Calculated properties

* Cd2NiO2(OH)2 [R-3m]: HSE06 unit cell volume (hexagonal axes) 280.0 Å³, number of atoms in the cell 27
* Cu₃F₈Hg [C2/m]: r²SCAN unit cell volume 303.1 Å³, number of atoms in the cell 24
* Ga₂IrRh [Fm-3m]: r²SCAN unit cell volume 219.4 Å³, number of atoms in the cell 16
* shandite-type In₂Rh₃S₂: r²SCAN unit cell volume (hexagonal axes) 373.8 Å³, number of formula units Z 3
* body-centered cubic wolfram: PBEsol unit cell volume (2 atoms) 31.42 Å³
* Co₂O₉Ta₂Zn₂ [P-3c1]: PBE+U unit cell volume 338.1 Å³, number of atoms in the cell 30
* AgCs₂NbS₄ [Fddd]: r²SCAN+rVV10 unit cell volume 2029 Å³, number of atoms in the cell 64
* IrO₆PoRb [P312]: PBEsol unit cell volume (Z = 1) 160.2 Å³
* Cr3FeCo4 [Fmm2]: PET-OMat-S (machine-learned potential) unit cell volume (32 atoms) 340.7 Å³
* nickel thiophosphate (NiPS₃) [C2/m]: PBE+D3(BJ) (remark: not the ground state) unit cell volume (20 atoms) 355.1 Å³
* CaN₂Zr [P4/nmm]: LDA unit cell volume 122.8 Å³, number of formula units Z 2, volume per atom 15.35 Å³
* BInN₂ [P3m1]: PBE unit cell volume (4 atoms) 42.95 Å³
* CoLa₂O₆Zr [P4/mmm]: MACE-MPA-0 (machine-learned potential) unit cell volume (10 atoms) 134.6 Å³, volume per atom 13.46 Å³
* Au₃Cu [I-43m]: r²SCAN unit cell volume 519.4 Å³, number of formula units Z 8
* F₄LiMn [P2₁/c]: HSE06 unit cell volume (12 atoms) 133.3 Å³
* Mg3SSe2 [Immm]: r²SCAN+rVV10 unit cell volume (Z = 2) 231.2 Å³
* BaSrBiF [P4/nmm]: PET-MAD-S 1.6 (machine-learned potential) unit cell volume (8 atoms) 262.5 Å³, volume per atom 32.82 Å³
* Rb2CrSe3 [C2/c]: r²SCAN unit cell volume 757.4 Å³, number of formula units Z 4
* Ag₄Al₃ [I4/mmm]: BLYP unit cell volume (Z = 2) 255.5 Å³, volume per atom 18.25 Å³
* Sc2Ge2Te5 [P-3m1]: rev-vdW-DF2 unit cell volume 256.8 Å³, number of atoms in the cell 9, volume per atom 28.53 Å³
* AlGa₁₄Sn [P4/mmm]: r²SCAN unit cell volume (Z = 1) 294.4 Å³, volume per atom 18.40 Å³
* Li₃N₃U [I4mm]: HSE06 unit cell volume (Z = 4) 333.5 Å³, volume per atom 11.91 Å³
* AgAu₂BaCa [I-4m2]: r²SCAN unit cell volume (10 atoms) 269.3 Å³
* Mo₂Ni₁₁PdZn₂ [I4/mmm]: PBEsol unit cell volume (Z = 2) 366.9 Å³, volume per atom 11.46 Å³